First-principles data

NaCe3Br8 [R-3m] was studied in HSE06, where its computed bandgap equals 0.0 eV.